Simulation summary

SevenNet-0 (machine-learned potential) gives LiIO3 in P63 a unit cell volume of 139.4 Å³ and a number of formula units Z of 2.

DFT (PBEsol) gives SrTiNiAs2 in I-4m2 a cell volume V (10 atoms) of 195.4 Å³ and a volume per atom of 19.54 Å³.

r²SCAN+rVV10 predicts that Mg3Hg12FeS16 in I-43m has a unit cell volume of 1570 Å³ and a number of formula units Z of 2.

r²SCAN+rVV10 predicts that Cs$_2$AgAu in No. 225 has a volume of the unit cell of 618.7 Å³ and a number of formula units Z of 4.

r2SCAN meta-GGA gives LiAsF$_6$ in No. 148 a cell volume V (hexagonal axes, 24 atoms) of 269.8 Å³.

PET-OMat-S (machine-learned potential) predicts that PtCu$_6$ in No. 139 has a volume of the unit cell of 173.9 Å³ and a number of atoms in the cell of 14.

r2SCAN meta-GGA gives GdPt4Cd in F-43m a volume of the unit cell of 435.8 Å³ and a number of formula units Z of 4.

r2SCAN meta-GGA gives Mg$_3$V$_2$O$_8$ in No. 166 a unit cell volume (hexagonal axes) of 426.7 Å³, a number of atoms in the cell of 39 and a volume per atom of 10.94 Å³.

r²SCAN+rVV10 predicts that PtSi$_2$As$_4$ in No. 148 has a conventional cell volume (hexagonal axes) of 3518 Å³ and a number of formula units Z of 24.

r²SCAN+U+rVV10 gives MnNp$_2$Cl$_8$ in No. 12 a cell volume (22 atoms) of 562.1 Å³.

r²SCAN+U+rVV10 predicts that MnAlI5 in C2/c has a unit cell volume of 1122 Å³ and a number of formula units Z of 4.

DFT (PBEsol) gives BaCaSb$_4$ in No. 6 a unit-cell volume of 184.9 Å³, a number of formula units Z of 1 and a volume per atom of 30.82 Å³.

r²SCAN+rVV10 gives SrAl$_2$H$_2$ in No. 164 a cell volume of 83.35 Å³ and a number of formula units Z of 1.

r2SCAN meta-GGA predicts that CaRh3Zn2 in P6/mmm has a cell volume V of 100.7 Å³ and a number of atoms in the cell of 6.

r²SCAN+rVV10 gives Y$_2$O$_2$(C$_4$O$_4$) in No. 12 a unit-cell volume (Z = 2) of 315.4 Å³.

PET-OMat-S (machine-learned potential) predicts that Hg$_5$Se$_4$Te in No. 160 has a cell volume (hexagonal axes) of 961.1 Å³ and a number of formula units Z of 3.

MACE-MPA-0 (machine-learned potential) gives ordered Cd$_{0.5}$Zn$_{0.5}$Se in No. 160 a cell volume V (hexagonal axes) of 322.2 Å³ and a number of atoms in the cell of 12.

r2SCAN meta-GGA gives Zr$_3$PbC in No. 221 a unit cell volume (Z = 1) of 96.55 Å³.

DFT (PBE) predicts that HfWTe$_8$ in No. 89 has a cell volume (Z = 1) of 305.9 Å³ and a volume per atom of 30.59 Å³.

MACE-MPA-0+D3(BJ) (machine-learned potential) gives Bi2STe2 in Cm a unit cell volume of 605.9 Å³ and a number of formula units Z of 4.

DFT (PBEsol) gives Sr$_2$FeMoSe$_6$ in No. 225 a cell volume V (40 atoms) of 948.4 Å³.

SevenNet-0 (machine-learned potential) gives KAlF4 in I-4m2 a unit cell volume of 198.4 Å³, a number of formula units Z of 2 and a volume per atom of 16.53 Å³.

DFT (PBEsol) predicts that La$_2$MnO$_4$ in No. 69 (remark: doubtful: it relaxed to a cell whose proportions differ from the given one's by over 8%) has a unit cell volume (28 atoms) of 370.0 Å³.

DFT (PBE) predicts that Nb$_5$VN$_3$ in No. 8 has a unit cell volume (18 atoms) of 235.2 Å³.

PET-MAD-S 1.6 (machine-learned potential) gives Ag$_3$SeH in No. 221 a cell volume V (Z = 1) of 78.19 Å³ and a volume per atom of 15.64 Å³.

PET-OMAD-S (machine-learned potential) gives rhombohedral Sb a unit cell volume (hexagonal axes, 6 atoms) of 178.6 Å³ and a volume per atom of 29.77 Å³.

DFT (PBEsol) gives Hf$_6$C$_5$ in No. 12 a unit cell volume (Z = 2) of 295.8 Å³.

r2SCAN meta-GGA gives CaNb2Ga4 in I4/mmm a unit cell volume (Z = 2) of 255.4 Å³ and a volume per atom of 18.24 Å³.

r²SCAN+D3(BJ) gives Zr$_2$PtS$_4$Se$_2$ in No. 156 a cell volume V of 200.4 Å³ and a number of formula units Z of 1.

r²SCAN+rVV10 gives NbNi$_2$As$_3$ in No. 187 a volume of the unit cell (12 atoms) of 181.6 Å³.

DFT (PBE) gives MgIn$_3$ in No. 221 a cell volume V of 101.6 Å³ and a number of formula units Z of 1.

r2SCAN meta-GGA predicts that La$_8$Pt in No. 225 has a cell volume of 1359 Å³ and a number of atoms in the cell of 36.